{"formula": "VTeSe", "sg": "C2/m, no. 12", "xc": "r2SCAN+rVV10", "formation energy from the elements [eV/atom]": -0.65}
{"formula": "GaHf₂B", "sg": "R3m, no. 160", "xc": "HSE06 hybrid DFT", "formation energy from the elements [eV/atom]": -0.47}
{"formula": "BaY2Si2S8", "sg": "Cc", "xc": "r2SCAN meta-GGA", "formation energy from the elements [eV/atom]": -1.71}
{"formula": "Cd₅Se₄S", "sg": "P3m1, no. 156", "xc": "r2SCAN+rVV10", "formation energy from the elements [eV/atom]": -0.73}